triclinic Ni8GeSi7 (No. 2)
functional: DFT (r2SCAN)
remark: +1.04 eV on another face
adsorption energy of COOH less that of HCOO by r2SCAN: 1.252 eV